DFT results

compound	functional	remark	result
R-3m RbTmS2(10-14) on P63mc AlN(11-20)	r2SCAN+rVV10	-	work of separation 0.884 J/m^2; minimum interfacial distance 2.29 angstrom; interface dipole potential step ΔV -1.09 eV
Ni(111) on MgTiO3(0001) (ilmenite structure)	r2SCAN+rVV10	this method failed a lab check: a work of adhesion's change between two substrates	work of separation 0.910 J/m^2; min(W<sub>sep</sub>, 2γ_metal) 0.905 J/m^2; equilibrium contact angle 129 °